DFT results

Within DFT-r2SCAN, In2 Ni8 P1 in P4/mmm, No. 123 is found to have an E_above_hull of 31 meV/atom, a crystal binding energy relative to isolated atoms of 4.35 eV/atom, a Fermi-level density of states of 0.52 per eV per atom, a bare linear specific-heat coefficient γb of 13.5 mJ/(mol K²) and a crystallographic density Dx of 8.95 g/cm^3. Within DFT-r2SCAN, Ag1 S5 Y7 in Cmcm, No. 63 is found to have an E_above_hull of 2 meV/atom, a crystal binding energy relative to isolated atoms of 5.39 eV/atom, a Fermi-level density of states of 0.52 per eV per atom, a bare linear specific-heat coefficient γb of 16.0 mJ/(mol K²) and a crystallographic density Dx of 4.97 g/cm^3. Within DFT-r2SCAN, Au5In2 in C2/c is found to have an E_above_hull of 11 meV/atom, a crystal binding energy relative to isolated atoms of 3.28 eV/atom, a Fermi-level density of states of 0.27 per eV per atom, a bare linear specific-heat coefficient γb of 4.55 mJ/(mol K²), a crystallographic density Dx of 15.35 g/cm^3 and a formation energy per atom including spin-orbit coupling of -0.148 eV/atom. Within DFT-r2SCAN, Au5 Cu6 Pt1 in Immm, No. 71 is found to have an E_above_hull of 0.0 meV/atom, a crystal binding energy relative to isolated atoms of 3.93 eV/atom, a Fermi-level density of states of 0.24 per eV per atom, a bare linear specific-heat coefficient γb of 6.6 mJ/(mol K²), a crystallographic density Dx of 15.1 g/cm^3 and a formation energy per atom including spin-orbit coupling of -0.098 eV/atom. Mg1 Rh1 Zr4 in P4/mmm, No. 123 was studied in DFT-r2SCAN, where its E_above_hull equals 12 meV/atom, its crystal binding energy relative to isolated atoms equals 5.28 eV/atom, its Fermi-level density of states equals 0.70 per eV per atom, its bare linear specific-heat coefficient γb equals 9.96 mJ/(mol K²) and its crystallographic density Dx equals 6.40 g/cm^3. Within DFT-r2SCAN, Al1 Ca2 Cu3 Zn4 in P-4m2, No. 115 is found to have an E_above_hull of 86 meV/atom, a crystal binding energy relative to isolated atoms of 2.73 eV/atom, a Fermi-level density of states of 0.46 per eV per atom, a bare linear specific-heat coefficient γb of 10.8 mJ/(mol K²) and a crystallographic density Dx of 5.25 g/cm^3. Within DFT-r2SCAN, Ir2 La2 Sn1 in Immm, No. 71 is found to have an E_above_hull of 58 meV/atom, a crystal binding energy relative to isolated atoms of 5.88 eV/atom, a Fermi-level density of states of 0.72 per eV per atom, a bare linear specific-heat coefficient γb of 8.55 mJ/(mol K²), a crystallographic density Dx of 10.9 g/cm^3 and a formation energy per atom including spin-orbit coupling of -0.796 eV/atom. Hf1 Rh1 Si1 in Pnma, No. 62 was studied in DFT-r2SCAN, where its E_above_hull equals 0.0 meV/atom, its crystal binding energy relative to isolated atoms equals 6.61 eV/atom, its Fermi-level density of states equals 0.64 per eV per atom, its bare linear specific-heat coefficient γb equals 4.53 mJ/(mol K²), its crystallographic density Dx equals 10.97 g/cm^3 and its formation energy per atom including spin-orbit coupling equals -1.121 eV/atom. Bi2 Pd1 Sr1 in Cmcm, No. 63 was studied in r2SCAN+rVV10, where its E_above_hull equals 42 meV/atom, its crystal binding energy relative to isolated atoms equals 3.51 eV/atom, its Fermi-level density of states equals 0.39 per eV per atom, its bare linear specific-heat coefficient γb equals 3.64 mJ/(mol K²), its crystallographic density Dx equals 8.70 g/cm^3 and its formation energy per atom including spin-orbit coupling equals -0.611 eV/atom. Ir2 La3 Mg3 Pt1 in P-62m, No. 189 was studied in DFT-r2SCAN, where its E_above_hull equals 0.0 meV/atom, its crystal binding energy relative to isolated atoms equals 4.86 eV/atom, its Fermi-level density of states equals 0.48 per eV per atom, its bare linear specific-heat coefficient γb equals 10.26 mJ/(mol K²), its crystallographic density Dx equals 8.68 g/cm^3 and its formation energy per atom including spin-orbit coupling equals -0.742 eV/atom. Within DFT-r2SCAN, ZrNi6Al6 in Immm is found to have an E_above_hull of 68 meV/atom, a crystal binding energy relative to isolated atoms of 4.85 eV/atom, a Fermi-level density of states of 0.48 per eV per atom, a bare linear specific-heat coefficient γb of 14.6 mJ/(mol K²) and a crystallographic density Dx of 5.97 g/cm^3. Within DFT-r2SCAN, Au1 Mg6 Sn2 in Immm, No. 71 is found to have an E_above_hull of 58 meV/atom, a crystal binding energy relative to isolated atoms of 2.53 eV/atom, a Fermi-level density of states of 0.41 per eV per atom, a bare linear specific-heat coefficient γb of 8.73 mJ/(mol K²), a crystallographic density Dx of 4.36 g/cm^3 and a formation energy per atom including spin-orbit coupling of -0.301 eV/atom.